Calculated properties

PBEsol, quasi-harmonic to first order, at constant pressure predicts that rock-salt SnAs has a heat capacity at constant pressure at 300 K by PBEsol of 50.8 J/(mol K).

a learned potential, harmonic, on a structure that the potential relaxed and DFT didn't gives YBi2O3Cl3 in C2/m a ratio of the lowest phonon gap's upper edge to its lower (1 if there is no gap) by a learned potential of 1.14, a zero-point energy by a learned potential of 43.9 meV per atom and a vibrational entropy at 298 K by a learned potential of 258.3 J/(mol K).

PBEsol, quasi-harmonic to first order, at constant pressure, with the electrons' part, if any predicts that Sr7Ag3 in P63mc has a heat capacity at constant pressure at 300 K by PBEsol of 257 J/(mol K).

PET-OMAD-S (machine-learned potential) predicts that ordered InSb0.75P0.25 in P-43m has a mean linear thermal expansion coefficient at 300 K of 5.815 10⁻⁶/K, a mean Grüneisen parameter at 300 K of 0.662, a heat capacity at constant pressure at 300 K of 47.90 J/(mol K) and an entropy at 298.15 K of 83.70 J/(mol K).

r²SCAN, harmonic predicts that Mg3Sc2Si3O12 in Pnma has a ratio of the lowest phonon gap's upper edge to its lower (1 if there is no gap) by r2SCAN of 1.24, a zero-point energy by r2SCAN of 86.4 meV per atom and a vibrational entropy at 298 K by r2SCAN of 280 J/(mol K).

PET-OMAD-S (machine-learned potential) gives Ti3InN4 in Pm-3m a mean linear thermal expansion coefficient at 300 K of 5.150 10⁻⁶/K, a mean Grüneisen parameter at 300 K of 1.224, a heat capacity at constant pressure at 300 K of 155.60 J/(mol K) and an entropy at 298.15 K of 143.20 J/(mol K).

PET-OMAD-S (machine-learned potential) predicts that tetragonal GeO2 has a mean linear thermal expansion coefficient at 300 K of 5.539 10⁻⁶/K, a mean Grüneisen parameter at 300 K of 1.195, a heat capacity at constant pressure at 300 K of 52.53 J/(mol K) and an entropy at 298.15 K of 42.69 J/(mol K). Experimentally, GeO2 (P42/mnm) has a linear thermal expansion coefficient of 4.51 10⁻⁶/K (tetragonal, 300 K, directional average), a Grüneisen parameter of 1.166 (rutile, 293 K, thermal, from Hill average bulk modulus, ultrasonic pulse), a heat capacity of 50.166 J/(mol K) (crII, 298.15 K) and a standard entropy of 9.5 cal/(mol K) (tetragonal, 298 K).

PET-OMAD, quasi-harmonic to first order, at constant pressure (on a structure that the potential relaxed and DFT didn't) predicts that YGe3 in Cmcm has a heat capacity at constant pressure at 300 K by a learned potential of 98.8 J/(mol K).

a learned potential, harmonic, on a structure that the potential relaxed and DFT didn't gives Sc2ClF5 in Amm2 a ratio of the lowest phonon gap's upper edge to its lower (1 if there is no gap) by a learned potential of 1.05, a zero-point energy by a learned potential of 51.0 meV per atom and a vibrational entropy at 298 K by a learned potential of 204.8 J/(mol K).

DFT-PBEsol gives LiRhIn2 in Fm-3m a lowest optical phonon at the zone centre (negative if imaginary) of 141.5 cm⁻¹, a mean linear thermal expansion coefficient at 300 K of 15.11 10⁻⁶/K, a mean Grüneisen parameter at 300 K of 2.027, a heat capacity at constant pressure at 300 K of 96.28 J/(mol K) and an entropy at 298.15 K of 140.88 J/(mol K).

a learned potential, harmonic, at constant volume, on a structure that the potential relaxed and DFT didn't predicts that Li2CdCl4 in C2 has a harmonic heat capacity at 298 K by a learned potential of 161.7 J/(mol K).

DFT-PBEsol predicts that half-Heusler YPtSb has a lowest optical phonon at the zone centre (negative if imaginary) of 132.3 cm⁻¹, a mean linear thermal expansion coefficient at 300 K of 9.508 10⁻⁶/K, a mean Grüneisen parameter at 300 K of 1.833, a heat capacity at constant pressure at 300 K of 73.20 J/(mol K) and an entropy at 298.15 K of 115.35 J/(mol K).